Computed values

compound	symmetry	case	functional	remark	formation energy per atom [eV per atom]
tetragonal Sr₂Rh₃IrGe₄	P4̄m2, No. 115	-	r²SCAN	-	-0.82
MgIn2SnO6	R3	-	r²SCAN	-	-2.07
In2Ga5As7	R3m	-	GGA-PBEsol	-	-0.26
monoclinic Sc₆CP₂S₃	C2/m, No. 12	-	r²SCAN	-	-1.81
orthorhombic ordered Mg₀.₅Zn₂.₅Ga	Immm, No. 71	-	r²SCAN	-	0.01
monoclinic scandium tantalate (ScTaO₄)	P2/m, No. 10	two-dimensional structure, 1L	MACE-MPA-0+D3(BJ) (machine-learned potential)	-	-3.10
tetragonal Fe₄CoCuAs₄	I4̄, No. 82	-	r²SCAN	-	-0.02
monoclinic PdTi₂Te₄	C2/m, No. 12	-	GGA-PBEsol	-	-0.65
SiC2	R-3m	-	r²SCAN	-	0.73
cesium silver indium chloride double perovskite	Fm3̄m, No. 225	-	GGA-PBE	-	-1.43
monoclinic Mg₂WO₆	C2/c, No. 15	-	r²SCAN+U	-	-2.18
LaPt2AgSi2	P-3m1	-	HSE	doubtful: it includes the strain energy of another functional's geometry	-0.85
Li5AlO4	Pbca	-	r²SCAN	-	-2.40
monoclinic Ba₂Pd₆InBi	C2/m, No. 12	-	r²SCAN	-	-0.56
monoclinic CaLa₂RuC₄	C2/m, No. 12	-	r²SCAN	-	-0.27
monoclinic BePbSn₂Te₄	P2/m, No. 10	-	r²SCAN	-	-0.13
triclinic Ca₂PtGeP₄	P1, No. 1	-	r²SCAN	-	-0.89
hexagonal yttrium disilicide (YSi₂)	P6/mmm, No. 191	-	PBE+D3	-	-0.62
tetragonal FeRh₅In₄	P4/mmm, No. 123	-	r²SCAN	-	-0.45
CuPt-ordered InAs₀.₅P₀.₅	-	-	r²SCAN+rVV10	-	-0.35
hexagonal Re₃Ru₅	P6̄m2, No. 187	-	HSE	doubtful: it includes the strain energy of another functional's geometry	-0.08
tetragonal CdSn₄Te₅	I4, No. 79	-	vdW-DF	-	-0.32
TaRh5	Cmmm	-	HSE	-	-0.53
tetragonal B₂AsP	P4̄m2, No. 115	-	r²SCAN	-	-0.28
Zr3Pd2Ni2P4	Pm	-	GGA-PBEsol	-	-1.08
tetragonal Sc₃Sn	I4/mmm, No. 139	-	r²SCAN	-	-0.46
CuFe3O6	Ia-3	-	r²SCAN+U	-	-1.41
orthorhombic Pt₂AlGe	Pmc2₁, No. 26	-	DFT-LDA	doubtful: it includes the strain energy of another functional's geometry	-0.75
orthorhombic YZrFe₁₀	Pmmm, No. 47	-	r²SCAN	-	-0.01
monoclinic YInWO₆	P2/c, No. 13	-	r²SCAN	-	-2.69
MgHfCo2	P4/mmm	-	r²SCAN	-	-0.11
tetragonal HgHfPd	P4/nmm, No. 129	-	optB88-vdW	doubtful: it includes the strain energy of another functional's geometry	-0.36